First-principles data

At the HSE06+D3 level, r-boron nitride shows a volume of the conventional unit cell (hexagonal axes) of 52.92 Å³ and a number of atoms in the cell of 6.

According to PBEsol, Li2CuAgS2 [P-4m2] has a volume of the conventional unit cell (6 atoms) of 93.39 Å³.

According to BLYP, anatase TiO2 [I41/amd] has a volume of the conventional unit cell (Z = 4) of 144.7 Å³.

At the MEAM (force field) level, CsCl-type CoTi shows a volume of the conventional unit cell (Z = 1) of 24.93 Å³.

At the PET-MAD-S 1.6+D3(BJ) (machine-learned potential) level, CdPbCs2Cl6 [P4/mmm] shows a volume of the conventional unit cell of 323.3 Å³, a number of atoms in the cell of 10 and a volume per atom of 32.33 Å³.

According to r2SCAN, Hg4Sc7B12 [R-3m] has a volume of the conventional unit cell (hexagonal axes, Z = 3) of 881.8 Å³ and a volume per atom of 12.78 Å³.

At the PBEsol level, Ga3AsSb2 [Imm2] shows a volume of the conventional unit cell of 319.9 Å³ and a number of formula units Z of 2.

According to GFN1-xTB (tight binding), PbGe9 [Cm] has a volume of the conventional unit cell (20 atoms) of 514.9 Å³.

According to r2SCAN+rVV10, Sn2InCuSe5 [Cmc21] has a volume of the conventional unit cell of 918.0 Å³ and a number of formula units Z of 4.

At the LDA level, Al5InAs6 [R3] shows a volume of the conventional unit cell (hexagonal axes) of 827.1 Å³, a number of formula units Z of 3 and a volume per atom of 22.97 Å³.

At the PBEsol level, zinc metagermanate [R-3c] shows a volume of the conventional unit cell (hexagonal axes, Z = 6) of 330.1 Å³ and a volume per atom of 11.00 Å³.

At the HSE06 level, GaBiO3 [Pcca] shows a volume of the conventional unit cell (20 atoms) of 280.4 Å³ and a volume per atom of 14.02 Å³.

According to PBEsol, Al10Ni4LuGd [C2/m] has a volume of the conventional unit cell of 509.2 Å³, a number of formula units Z of 2 and a volume per atom of 15.91 Å³.

According to r2SCAN+rVV10, C15H14N2O3 [Cc] has a volume of the conventional unit cell of 1234 Å³, a number of formula units Z of 4 and a volume per atom of 9.070 Å³.

At the LDA level, SnCd4S3Te2 [I4mm] shows a volume of the conventional unit cell of 460.8 Å³ and a number of formula units Z of 2.

According to r2SCAN+SOC, Zn3Rh2Ba [P6/mmm] has a volume of the conventional unit cell of 113.1 Å³ and a number of atoms in the cell of 6.

At the r2SCAN+rVV10 level, rubidium cyanate [Pbcm] shows a volume of the conventional unit cell (Z = 4) of 280.8 Å³ and a volume per atom of 17.55 Å³.

According to r2SCAN+rVV10, In2TeBr [R-3m] has a volume of the conventional unit cell (hexagonal axes) of 379.2 Å³, a number of formula units Z of 3 and a volume per atom of 31.60 Å³.

At the r2SCAN level, cotunnite-type SnCl2 [Pnma] shows a volume of the conventional unit cell of 332.2 Å³, a number of atoms in the cell of 12 and a volume per atom of 27.68 Å³.

According to r2SCAN+D3(BJ), C6F6 [P21/c] has a volume of the conventional unit cell of 284.7 Å³, a number of formula units Z of 2 and a volume per atom of 11.86 Å³.

At the vdW-DF3-opt2 level, Sn3TeS6 [C2] shows a volume of the conventional unit cell of 1539 Å³ and a number of atoms in the cell of 60.

At the vdW-DF-cx level, L12 TaRh3 [Pm-3m] shows a volume of the conventional unit cell (Z = 1) of 57.16 Å³.

At the WC level, Ca3Sc2O6 [I4/mmm] shows a volume of the conventional unit cell (Z = 2) of 298.2 Å³.

According to r2SCAN+rVV10, Cd33Br64 [R-3] has a volume of the conventional unit cell (hexagonal axes) of 7834 Å³ and a number of formula units Z of 3.

According to PBEsol, In2CuCo [P4/mmm] (remark: not the ground state) has a volume of the conventional unit cell of 61.85 Å³ and a number of atoms in the cell of 4.

According to r2SCAN0, sulvanite-type copper niobium sulfide has a volume of the conventional unit cell of 169.0 Å³, a number of atoms in the cell of 8 and a volume per atom of 21.12 Å³.

At the Stillinger-Weber (force field) level, CdHgZn3Te5 [Cc] shows a volume of the conventional unit cell of 1218 Å³ and a number of formula units Z of 4.

According to r2SCAN, AlZn5Mg [Pnma] has a volume of the conventional unit cell (Z = 4) of 439.6 Å³.

According to r2SCAN+rVV10, AuLiS [Fddd] has a volume of the conventional unit cell of 894.7 Å³, a number of formula units Z of 16 and a volume per atom of 18.64 Å³.

According to r2SCAN, palladium(II) selenate [C2/c] has a volume of the conventional unit cell (Z = 4) of 369.4 Å³.

At the PBE level, 4H-elemental silicon [P63/mmc] shows a volume of the conventional unit cell of 163.4 Å³, a number of atoms in the cell of 8 and a volume per atom of 20.42 Å³.

According to r2SCAN+rVV10, Bi2In4Ba3 [C2/m] has a volume of the conventional unit cell (Z = 2) of 630.7 Å³.